First-principles data

We ran PET-OMat-S (machine-learned potential) on MgNiAg4Si2S8 (Amm2, No. 38) and found that its unit cell volume is 674.9 Å³ and its number of formula units Z is 2.
We ran r2SCAN on ThPt2 (Fd-3m, No. 227) and found that its unit cell volume is 474.7 Å³, its number of formula units Z is 8 and its volume per atom is 19.78 Å³.
We ran r2SCAN on CaGeO4 (P-1) and found that its unit cell volume is 1074 Å³, its number of atoms in the cell is 72 and its volume per atom is 14.91 Å³.
We ran PBEsol on KZnAs (F-43m, No. 216) and found that its unit cell volume (12 atoms) is 302.1 Å³.
When Li2PbNb2O7 (I4/mmm, No. 139) is calculated with SCAN, the unit cell volume (24 atoms) is 286.8 Å³.
We ran r²SCAN+D3(BJ) on MgI2 (P3m1, No. 156) and found that its unit cell volume is 309.7 Å³, its number of formula units Z is 3 and its volume per atom is 34.41 Å³.
We ran r2SCAN on L21 Co2TaAl and found that its unit cell volume (Z = 4) is 207.7 Å³.
When Rb2UBr6 (Fm-3m, No. 225) is calculated with r2SCAN, the unit cell volume is 1343 Å³ and the number of atoms in the cell is 36.
We ran rev-vdW-DF2 on AlTe (Fmm2, No. 42) and found that its unit cell volume (16 atoms) is 508.9 Å³.
When La2Zr2BiSb (Fmm2, No. 42) is calculated with SG4, the unit cell volume (24 atoms) is 663.5 Å³.
We ran PET-MAD-S 1.6 (machine-learned potential) on HfZrTiN3 (Imm2) and found that its unit cell volume (Z = 2) is 134.2 Å³ and its volume per atom is 11.18 Å³.
We ran PBE0 on Li3AsO4 (Pmn21) and found that its unit cell volume (Z = 2) is 166.4 Å³ and its volume per atom is 10.40 Å³.